We ran r²SCAN+DMFT at 600 K with a fixed double counting on C2CrTi (R-3m) (double counting: fixed, bands: r2scan, kelvin: 600) and found that its magnetic-ion share of the DMFT DOS at the gap edge where that share is smaller (0 if gapless or if a wide band sets the gap) is 0.00 % and its electronic heat capacity coefficient by DMFT is 6.44 mJ/(mol K²).

When Ti7TaC8 (Fm-3m) is calculated with r²SCAN+DMFT at 600 K with a fixed double counting, the magnetic-ion share of the DMFT DOS at the gap edge where that share is smaller (0 if gapless or if a wide band sets the gap) is 0.00 % and the electronic heat capacity coefficient by DMFT is 6 mJ/(mol K²).

When C4NbTi3 (Cmmm) is calculated with r²SCAN+DMFT at 600 K with a fixed double counting, the magnetic-ion share of the DMFT DOS at the gap edge where that share is smaller (0 if gapless or if a wide band sets the gap) is 0.00 % and the electronic heat capacity coefficient by DMFT is 4.16 mJ/(mol K²).

When CoGeIn (Pnma) is calculated with PBEsol+DMFT at 600 K with a fixed double counting, the magnetic-ion share of the DMFT DOS at the gap edge where that share is smaller (0 if gapless or if a wide band sets the gap) is 0.00 % and the electronic heat capacity coefficient by DMFT is 7.08 mJ/(mol K²).

We ran r²SCAN+DMFT at 600 K on BiO7Ru2 (I212121) and found that its magnetic-ion share of the DMFT DOS at the gap edge where that share is smaller (0 if gapless or if a wide band sets the gap) is 0.00 % and its electronic heat capacity coefficient by DMFT is 29.3 mJ/(mol K²).

We ran PBEsol+DMFT at 600 K with a fixed double counting on C4NbZr3 (R-3m) and found that its magnetic-ion share of the DMFT DOS at the gap edge where that share is smaller (0 if gapless or if a wide band sets the gap) is 0.00 % and its electronic heat capacity coefficient by DMFT is 5.36 mJ/(mol K²).

When Zr2TiC3 (P-3m1) is calculated with PBEsol+DMFT at 600 K with a fixed double counting, the magnetic-ion share of the DMFT DOS at the gap edge where that share is smaller (0 if gapless or if a wide band sets the gap) is 0.00 % and the electronic heat capacity coefficient by DMFT is 2.4 mJ/(mol K²).

When Al4DyFe (P21/m) (double counting: fixed, bands: r2scan, kelvin: 600) is calculated with r²SCAN+DMFT at 600 K with a fixed double counting (remark: 4f levels left out), the magnetic-ion share of the DMFT DOS at the gap edge where that share is smaller (0 if gapless or if a wide band sets the gap) is 0.00 % and the electronic heat capacity coefficient by DMFT is 11.10 mJ/(mol K²).